First-principles data

r²SCAN predicts that V<sub>2</sub>PdAuNi<sub>8</sub> [No. 115] has a density of states within about 0.4 eV of the Fermi level of 0.959 states/eV per atom.